DFT results

According to r²SCAN, Ti₃Mn₂CuO [Fd3̄m] has an E_form of -0.89 eV atom⁻¹.